crystal & symmetry & method & net moment [μB/atom] \\
\hline
WGa₂ & Cmcm, No. 63 & r²SCAN & 0.00 \\
YFeIn & C2/m, No. 12 & r²SCAN & 0.00 \\
Ag2ScF6 & Pnnm & r²SCAN & 0.11 \\
Be₄BP & R3̄m, No. 166 & r²SCAN & 0.00 \\